Computed values

Task: estimate the DFT-HSE06 result for the (V_In + P_In) complex in zinc-blende InP [F-43m, no. 216] (remark: P_In–v_In can rearrange into a lower defect).
Answer: (-/0) thermodynamic transition level above the valence band edge 0.55 eV and (-/0) thermodynamic transition level below the conduction band edge 0.80 eV

Task: estimate the DFT-r2SCAN result for the (1 1 2) surface plane of Fe7Al [I4/mmm, no. 139].
Answer: work function φ 4.17 eV

Task: estimate the PBEsol + SOC result for Li8Pb3 [R-3m, no. 166].
Answer: resistivity at 300 K with current parallel to a 21 μΩ cm and resistivity ρ_c at T = 300 K 53 μΩ cm

Q: What does DFT-r2SCAN give for the (100) surface of Ti3CN2 [P4/nmm] (9.0 Å film)?
A: The average nearest-neighbor distance ⟨d_NN⟩ is 2.049 Å, the geometric slab thickness excluding atomic radii is 7.630 Å and the min. internuclear distance is 1.992 Å.

Task: estimate the r2SCAN+rVV10 result for Mn3IrTe8 [R-3m].
Answer: single-layer total magnetization 8.85 μB per formula unit, layer thickness z_max − z_min from atomic coordinates 3.14 Å, relaxation strain of the exfoliated layer -1.8 %, repeat distance per layer in the bulk 6.24 Å and shortest interlayer contact distance d_min 3.88 Å

Task: estimate the r2SCAN+U result for Mg2VWO6 [P1].
Answer: G 96.2 GPa, elastic modulus (E) 247 GPa, Poisson ratio 0.28, density ρ 5.99 g cm⁻³, bulk modulus 189 GPa and universal elastic anisotropy index 0.07

Q: What does DFT-r2SCAN give for CaTa6C3S6 [C2/m, no. 12]?
A: The spectral width of the hyperbolic regime is 1.35 eV and the mean imaginary part of the interband dielectric function from 800 to 2500 nm is 7.4.

Task: estimate the DFT-r2SCAN result for AgMgInTe3 [Cm, no. 8] (temperature: 300).
Answer: lattice thermal conductivity along the most conductive direction at 300 K (BTE, r2SCAN) 2.29 W/(m·K), κ_L (avg., isotopically pure, 300 K, r2SCAN-BTE) 2.04 W/(m·K), τ_4ph⁻¹/τ_tot⁻¹ for heat-carrying modes (r2SCAN-BTE, T = 300 K) 27.3 %, phonon MFP at 50% of cumulative κ_L at 300 K from the Boltzmann transport equation with r2SCAN 91.2 nm, r2SCAN phonon thermal conductivity in the a direction at 300 K from Boltzmann transport theory 1.92 W/(m·K) and BTE-calculated b-direction phonon thermal conductivity κ_ph at 300 K in r2SCAN 2.29 W/(m·K)

Task: estimate the DFT-r2SCAN result for Mg3Ir2In3 [P-62m, no. 189].
Answer: n(Ir 5d) per atom summed over filled states 8.5, mean energy of the filled iridium 5d states measured from the Fermi level -2.27 eV, n(In 5s) per atom summed over filled states 1.3, mean energy of the filled indium 5s states measured from the Fermi level -5.69 eV, n(In 5p) per atom summed over filled states 2.4 and mean energy of the filled indium 5p states measured from the Fermi level -3.48 eV

Q: What does DFT (LDA) give for SbCl2Br [P1, no. 1]?
A: The lowest Γ-point phonon frequency excluding acoustic modes (imaginary reported as negative) is 47.37 1/cm.

Task: estimate the DFT-r2SCAN result for Sr2PdPt2 [C2/c, no. 15].
Answer: absolute value of the nuclear quadrupole coupling constant of palladium 113 MHz and position of the highest-frequency peak in the palladium NQR spectrum 33.6 MHz

Task: estimate the r2SCAN with HSE06 band edges result for vanadium incorporated on the Mg sublattice in MgZn3S4 [I-42m, no. 121].
Answer: (+/2+) thermodynamic transition level above the valence band edge 0.19 eV, (+/2+) thermodynamic transition level below the conduction band edge 3.43 eV, (0/+) thermodynamic transition level above the valence band edge 2.12 eV and (0/+) thermodynamic transition level below the conduction band edge 1.49 eV

Q: What does DFT-HSE06 give for CrSb(PO4)2 [P21/m, no. 11]?
A: The maximum magnitude of the atomic-sphere moment μ(Cr) is 2.43 Bohr magnetons.

Task: estimate the DFT-r2SCAN result for L12 YPt3.
Answer: lightness in the CIE L*a*b* color space 81, a* (CIELAB colour) -4, CIE b* -8 and C* (CIELAB color) 9

Task: estimate the DFT-r2SCAN result for NaTaTeO6 [P-31c, no. 163].
Answer: n(O 2p) per atom summed over filled states 4.9 and band center ε_2p − E_VBM of occupied O states -1.90 eV

Task: estimate the r2SCAN+rVV10 result for PtOF2 [Pca21].
Answer: closest Pt–F contact distance 1.89 Å and closest Pt–O contact distance 1.97 Å

Task: estimate the r2SCAN+U result for CaNi2(AsO4)2 [R-3, no. 148].
Answer: bulk modulus B 85 GPa

Task: estimate the r2SCAN+rVV10 shifted to the HSE06 gap result for Tl2ZrS3 [P21/m].
Answer: computed absorption edge offset above E_g 0.44 eV, direct absorption onset at α = 10 μm⁻¹ 2.68 eV, α at 589 nm (direct transitions only) 3.7 per μm and limiting efficiency of a 0.5-micrometre-thick solar cell based on the direct absorption spectrum 20.0 %

Q: What does DFT-r2SCAN give for the Mössbauer signal from 193Ir nuclei in MgRh14Ir [P4/mmm, no. 123]?
A: The isomeric shift of iridium referred to Ir metal is 0.80 mm/s.

Task: estimate the r2SCAN+U result for the (0 1 -1) surface plane of BaTi10O20 [P-1, no. 2] (outermost layer Ba, subsurface 5 O, from the bulk band edges).
Answer: surface ionisation energy 3.90 eV

Task: estimate the DFT-r2SCAN result for Sc2AsS [R-3m, no. 166].
Answer: interband contribution to ε_2 at 3 eV 7.8 and interband contribution to ε_2 at 5 eV 7.6

Task: estimate the DFT-r2SCAN result for La2CuAu3 [Pmm2, no. 25].
Answer: unscreened intraband plasma energy 4.60 eV, smallest eigenvalue of the unscreened plasma frequency tensor 3.95 eV, ħω of the lowest plasmon 11.42 eV, −ε_1/ε_2 at 633 nm 1.2, total solar absorptance of an opaque surface 36 % and visible light transmission (VLT) through a 10 nm film 47 %

Q: What does Boltzmann equation in r2SCAN give for RbZnAuTe2 [Pbcm, no. 57] (temperature: 300)?
A: The average frequency-normalised phonon linewidth at 300 K (Boltzmann transport, r2SCAN) is 8.50 %.

Q: What does DFT-r2SCAN give for Cu3Ti-type Cu3Sn?
A: The Fermi-level DOS projected onto Cu 3d orbitals (per eV per Cu atom) is 0.087, the Fermi-level DOS projected onto Sn 5s orbitals (per eV per Sn atom) is 0.069 and the Fermi-level DOS projected onto Sn 5p orbitals (per eV per Sn atom) is 0.43.

Q: What does DFT-HSE06 give for pyrochlore Lu2Ti2O7 [Fd-3m] (wavelength: 193)?
A: The real part of the complex refractive index at 193 nm from HSE06 bands is 2.03 and the birefringence at 193 nm from the HSE06 band structure is 0.000.

Q: What does DFT-r2SCAN give for NaLi2BeF6 [C2/c, no. 15]?
A: The magnetic moment is 0.10 μB/atom.

Q: What does r2SCAN+rVV10 give for Rb4ScPa3Te8 [R-3m, no. 166]?
A: The average net Bader charge per Rb atom is 0.76 e, the average net Bader charge per Sc atom is 1.68 e, the average net Bader charge per Pa atom is 1.74 e and the average net Bader charge per Te atom is -1.24 e.

Q: What does DFT-r2SCAN give for YAuGa [P-6m2, no. 187]?
A: The V_zz(Ga) is 8.16 ×10²¹ V/m², the Ga-site field-gradient asymmetry parameter is 0.00, the absolute value of the nuclear quadrupole coupling constant of gallium is 33.7 MHz and the position of the highest-frequency peak in the gallium NQR spectrum is 16.9 MHz.

Q: What does r2SCAN+rVV10 give for PrYbSe3 [Cmcm, no. 63] (absolute temperature 600 K)?
A: The wavenumber below which vibrational modes carry 50% of the heat current is 46 1/cm and the wavenumber below which vibrational modes carry 90% of the heat current is 124 1/cm.

Q: What does r2SCAN+rVV10 give for CsTlPaCl6 [P-31c, no. 163]?
A: The enthalpy of formation is -2.08 eV atom⁻¹.

Task: estimate the DFT-HSE06 result for Bi2Ga2Cr2O9 [Pbam].
Answer: computed minimum direct band gap 3.14 eV and computed E_gap with SO coupling 2.97 eV

Task: estimate the DFT-r2SCAN result for CrFe2Ir [I4/mmm].
Answer: bulk modulus B 176 GPa